formula & space group & method & cell volume (Z = 1) [Å³] \\
\hline
hexagonal Ta6BSi2 & P-62m & DFT (PBE) & 140.2 \\